DFT results

Gd2Zn17 in R-3m | DFT-r2SCAN | logarithmic volume derivative of the magnetic moment 0.05 | bulk modulus −V(∂P/∂V) 93.8 GPa
PrNi$_{5}$ in #191, $\mathrm{H_{i}}$ | DFT-r2SCAN (remark: 4f moments left out) | interstitial hydrogen binding energy 0.10 eV | relaxation volume of one H interstitial 3.0 Å3 | net cell magnetic moment change ΔM for one added H atom -0.30 Bohr magnetons
Sc$_{2}$Pt$_{2}$Al in #15 | DFT-r2SCAN | 450 nm reflectance 42 % | 550 nm reflectance 47 % | 633 nm reflectance 54 % | 650 nm reflectance 55 %
Na$_{2}$Li$_{3}$FeO$_{4}$ in #58 | r2SCAN+U | E above hull 0.0 meV atom⁻¹ | density 2.90 g/cm^3